We ran r2SCAN meta-GGA on NbMn2Pd8 (C2/m) and found that its magnetization M is 0.00 Bohr magnetons per atom.

When interstitial Ta in M-YTaO4 (C2/c) is calculated with HSE06 hybrid DFT (remark: further charges may be stable), the E(0/1-) - E_VBM is 4.73 eV and the E_CBM - E(0/1-) is 0.99 eV.

We ran mBEEF on Sn₇Si (R3m, No. 160) and found that its DOS near E_F (about ±0.2 eV) is 0.048 states/eV per atom.

When BaCaPdAu (R3m, No. 160) is calculated with r2SCAN meta-GGA, the calculated E_gap with SO coupling is 0.00 eV.

When HfZrTiS₆ (P3m1, No. 156) is calculated with r²SCAN+rVV10, the calculated minimum direct energy gap is 0.679 eV.

When Ga₃BP₄ (R3m, No. 160) is calculated with DFT-LDA, the hole eff. mass (directional harmonic avg.) is 0.227 m₀.

When Pb₂Cd₃SnTe₆ (P3m1, No. 156) is calculated with DFT (PBEsol), the reflectivity R(λ = 589 nm) is 62.93 %, the 589 nm refractive index is 4.807, the extinction coefficient at 589 nm is 4.260, the 193 nm refractive index is 1.262 and the extinction coefficient at 193 nm is 2.010.

We ran r²SCAN+rVV10 on 1T-Gd2CCl2 (P-3m1) (at 600 K) and found that its lattice thermal conductivity is 2.9 W/(m·K), its isotopically pure lattice thermal conductivity is 2.9 W/(m·K), its polycrystalline lattice thermal conductivity (100 nm grain size) is 2.2 W/(m·K), its lattice thermal diffusivity α_L is 1.6 mm²/s, its isochoric volumetric heat capacity is 1.80 MJ/(m³ K) and its anharmonic phonon line width in % of frequency (heat-capacity-weighted average) is 4.6.

We ran r²SCAN+rVV10 with HSE06 band edges on a native selenium interstitial in cinnabar-type HgSe and found that its no. of unpaired electrons for defect charge +2 is 0.00, its no. of unpaired electrons for defect charge +1 is 1 and its no. of unpaired electrons for defect charge 0 is 0.00.

We ran r2SCAN meta-GGA on a TiGe₂ contact on GaAs(100) and found that its interfacial energy γ is 0.86 J/m².

We ran r2SCAN meta-GGA on Sr₂ZnSi₂O₇ (P-42₁m, No. 113) and found that its Zn quadrupolar coupling constant C_Q (absolute value) is 11.4 MHz, its max. NQR freq. (Zn) is 3.41 MHz, its EFG tensor eigenvalue V_zz for Si is 3.56 ×10²¹ V/m² and its electric field gradient asymmetry η at the silicon nucleus is 0.81.

We ran r2SCAN meta-GGA on RuIr₂Cu (P4/mmm, No. 123) and found that its unscreened free-carrier plasma energy ħω_p is 7.08 eV, its minimum unscreened ħω_p over polarizations is 5.95 eV, its plasmonic quality factor −ε_1/ε_2 at 633 nm is 0.52, its fraction of incident sunlight absorbed by an opaque specimen is 23 %, its luminous transmittance T_lum for a 10 nm thin film is 10 % and its hyperbolic window width is 0.00 eV.